First-principles data

[HSE06+D3] HP1-SiS2 (P2_1/c, #14): cell volume V = 286.5 Å³, number of formula units Z = 4
[r2SCAN] Al1 Tl3 (P-6m2, #187): cell volume V = 109.4 Å³, number of atoms in the cell = 4, volume per atom = 27.35 Å³